With r2SCAN+U, we obtain for Mn2CrO4 [C2/c] an elastic stiffness C11 of 215 GPa, an elastic stiffness C12 of 155 GPa, an elastic stiffness C13 of 133 GPa, an elastic stiffness C22 of 230 GPa, an elastic stiffness C23 of 147 GPa and an elastic stiffness C33 of 229 GPa.
Calculations on YBiFe6(BO3)8 [P2] with r2SCAN+U yield an elastic stiffness C44 of 75.0 GPa, an elastic stiffness C55 of 57.5 GPa, an elastic stiffness C66 of 55.6 GPa, an elastic stiffness C15 of -32.8 GPa, an elastic stiffness C25 of -43.3 GPa and an elastic stiffness C35 of 1.0 GPa.
With r2SCAN+U, we obtain for CuF6Ni2 [P4_2/mnm] (remark: elastically unstable) an elastic stiffness C11 of 119 GPa, an elastic stiffness C12 of 97.3 GPa, an elastic stiffness C13 of 103 GPa, an elastic stiffness C33 of 207 GPa, an elastic stiffness C44 of -27.6 GPa and an elastic stiffness C66 of 103 GPa.
With r2SCAN meta-GGA, we obtain for MnN3Sr2 [P-1] an elastic stiffness C24 of 4.0 GPa, an elastic stiffness C25 of 3.1 GPa, an elastic stiffness C26 of 5.9 GPa, an elastic stiffness C34 of 12.4 GPa, an elastic stiffness C35 of -4.5 GPa and an elastic stiffness C36 of -0.1 GPa.